Simulation summary

formula & symmetry & theory & result \\
\hline
LuY7Mo8F48 & R-3 & r2SCAN+U & cell volume (hexagonal axes, 192 atoms) 3408 Å³ \\
SrSnO3 & Imma & SevenNet-l3i5 (machine-learned potential) & unit cell volume (20 atoms) 275.7 Å³; volume per atom 13.79 Å³ \\
InGaAlSb3 & Cm & r²SCAN & unit-cell volume 373.0 Å³; number of formula units Z 2 \\
In3AlAs4 & P3m1 & r²SCAN & unit-cell volume (8 atoms) 216.1 Å³ \\